Computed values

r2SCAN run on AlYBr6 [P-1, #2] finished: volume = 40.7 Å³/atom
r2SCAN + SOC run on SrAs [P-62m, #189] (remark: The undoped crystal's own electrons and holes change the coefficient by 10 μV/K or more up to 10¹⁸ per cm³ at 300 K, up to 10¹⁹ at 600 K and up to 10²⁰ at 900 K, and the second set's often at heavier doping and lower temperature too. Those values, of which some even have their sign reversed, hang on the gap, and on giving electrons and holes the same relaxation time. r2SCAN usually makes a gap too narrow. HSE06 gives these bands a gap of 0.55 eV) finished: undoped a-axis Seebeck coefficient at 300 K = 165 μV K⁻¹, undoped a-axis Seebeck coefficient at 600 K = 155 μV K⁻¹, undoped a-axis Seebeck coefficient at 900 K = 174 μV K⁻¹, intrinsic S_cc(300 K) = -409 μV K⁻¹, intrinsic S_cc(600 K) = -291 μV K⁻¹, intrinsic S_cc(900 K) = -258 μV K⁻¹
r2SCAN+rVV10 run on Bi2Ge2S5 [P-3m1] (remark: has imaginary modes) finished: frequency of the most unstable phonon mode = -99 1/cm, maximum phonon frequency = 281 1/cm
r2SCAN run on WNbCsO6 [Imma, #74] finished: number of electrons in occupied 5p states per Cs atom = 6.0, normalized first moment of the occupied Cs 5p projected density of states about the VBM = -6.21 eV, number of electrons in occupied 4d states per Nb atom = 2.5, normalized first moment of the occupied Nb 4d projected density of states about the VBM = -3.32 eV, number of electrons in occupied 5d states per W atom = 3.0, normalized first moment of the occupied W 5d projected density of states about the VBM = -4.14 eV
r2SCAN+U run on NbFeMg2O6 [R3, #146] finished: effective mass of conduction electrons within the a–b plane = 15 m_e
r2SCAN run on WO3 [Pbcm, #57] finished: calculated SOC-corrected minimum direct gap = 1.61 eV [lab value: WO3 (P21/c): smallest direct gap = 3.5 eV (direct optical gap, photoelectrochemical)]
r2SCAN run on FeCo3Si4 [R3] finished: avg. Bader vol. (Fe) = 10.8 Å^3, avg. Bader vol. (Co) = 10.9 Å^3, avg. Bader vol. (Si) = 10.5 Å^3
r2SCAN run on V2Rh3Ir3 [Pmmm] finished: average Bader charge of V = 1.36 e, average Bader charge of Rh = -0.30 e, average Bader charge of Ir = -0.60 e